RbMg2BO3Br2 in R32 by SevenNet-l3i5 (machine-learned potential) (remark: without LO-TO splitting) -> highest Γ-point phonon frequency 1208 cm^-1
SrGaH5 in P21, fixed BaGaH5 cell by DFT-PBEsol (remark: without LO-TO splitting) -> highest Γ-point phonon frequency 1853 cm^-1
MgHgSeTe in R3m by BEEF-vdW (remark: without LO-TO splitting) -> highest Γ-point phonon frequency 232 cm^-1
Co3Ga4 in R-3m by DFT (r2SCAN) (remark: without LO-TO splitting) -> highest Γ-point phonon frequency 264 cm^-1